Calculated properties

Compound	Symmetry	Theory	Result
TiMoSe<sub>4</sub>	#8	rVV10	volume of the unit cell 260.8 Å³; number of formula units Z 2
GeSi<sub>2</sub>O<sub>6</sub>	#5	PET-OMat-S (machine-learned potential)	cell volume V 245.6 Å³; number of formula units Z 2
Ta<sub>4</sub>FeRu<sub>2</sub>	#139	r²SCAN	unit cell volume 222.5 Å³; number of atoms in the cell 14; volume per atom 15.89 Å³
Ca<sub>2</sub>RuCuO<sub>6</sub>	#146	MACE-MPA-0 (machine-learned potential)	unit cell volume (hexagonal axes, Z = 3) 356.8 Å³